Simulation summary

With r²SCAN+U, we obtain for Mo₄CoMgO₈ [F-43m] a unit-cell volume (56 atoms) of 677.6 Å³.